Calculated properties

[r²SCAN] Mo3Sb7 (space group Im-3m): unit-cell volume (40 atoms) = 890.4 Å³, volume per atom = 22.26 Å³
[r²SCAN] Ca4Zn4SiGe3 (space group Imm2): unit-cell volume = 515.3 Å³, number of atoms in the cell = 24
[PBE+U] Cd2MgZnS2Se2 (space group Fmm2): unit-cell volume = 817.5 Å³, number of formula units Z = 4
[PBEsol] BaCr2Bi2O (space group P4/mmm): unit-cell volume (Z = 1) = 134.8 Å³
[MACE-MPA-0 (machine-learned potential)] UBiTe (space group P4/nmm): unit-cell volume = 179.4 Å³, number of formula units Z = 2, volume per atom = 29.90 Å³
[PET-OMAD-S (machine-learned potential)] SrB6 (space group Pm-3m): unit-cell volume = 72.73 Å³, number of formula units Z = 1
[r²SCAN+U] CoAs2O4 (space group P42/mbc): unit-cell volume = 397.0 Å³, number of formula units Z = 4
[PBE] Y7Rh3 (space group P63mc): unit-cell volume = 521.0 Å³, number of atoms in the cell = 20, volume per atom = 26.05 Å³